compound, symmetry, system, method, remark, result
intermetallic Mg3PdBi, P21/m, -, DFT-r2SCAN, -, small-sphere absorption in water over the 400–700 nm range 14 μm²/μm³; small-sphere absorption in water over the 700–1350 nm range 5.2 μm²/μm³
BiTa3O9, P21/m, "Bi vacancy, in the growth that favours it most", r²SCAN with HSE06 band edges, "By its imaginary polar vibration the perfect crystal would distort at 0 K, and these numbers are for the undistorted form", formation energy with the Fermi level at midgap 0.61 eV
lithium strontium lead oxide Li2SrPbO4, I-42m, -, DFT-HSE06, -, computed minimum direct energy gap 3.09 eV; bandgap calculated with spin–orbit coupling (SOC) 3.08 eV; computed minimum direct band gap with spin-orbit coupling 3.08 eV
rubidium cadmium chloride Rb4CdCl6, R-3c, -, r²SCAN+rVV10, -, B/G 1.78; v_l 3.26 km s⁻¹; transverse wave speed c_T 1.85 km s⁻¹; mean sound velocity v_m 2.05 km s⁻¹; Debye temperature θ_D 195 K; amorphous limit of the lattice thermal conductivity 0.39 W m-1 K-1
cesium niobium oxide Cs3Nb5O14, P31m, -, r²SCAN+SOC, -, r²SCAN energy gap with spin-orbit interaction 4.11 eV
Sc2Mg2CuAu2Zn, P-4m2, "(001) surface, ending in half a plane of AuZn over ScMg", DFT-r2SCAN, -, half the trace of the surface stress tensor (tensile positive) 0.9 N/m
intermetallic Zr2In3, P4/m, -, DFT-r2SCAN, -, ε_2^inter(0.5 eV) 48; ε_2^inter(0.75 eV) 30; ε_2^inter(1 eV) 25; ε_2^inter(1.25 eV) 24; ε_2^inter(1.5 eV) 23; ε_2^inter(2 eV) 20
CoNiGe2Si2, R3m, -, DFT (LDA), doubtful: it includes the strain energy of another functional's geometry, heat of formation -0.39 eV/atom
CaLaAgSe2S, Cmcm, -, r²SCAN+rVV10, -, computed VBM–CBM gap 1.80 eV
Cs2H6TeO6Cl2, P21/c, -, DFT-HSE06, -, computed minimum direct energy gap 5.21 eV; bandgap calculated with spin–orbit coupling (SOC) 5.20 eV; computed minimum direct band gap with spin-orbit coupling 5.20 eV
manganese palladium arsenide MnPdAs, P-62m, -, r²SCAN+SOC, -, magnetocrystalline anisotropy constant -0.14 MJ/m³; magnetocrystalline anisotropy (MCA) -0.041 meV per magnetic atom; net spin magnetization 0.98 T
rubidium beryllium manganese sulfide RbBeMnS3, Cmcm, -, DFT-r2SCAN, -, VB1–VB2 splitting in the spin channel of the VBM 0.00 eV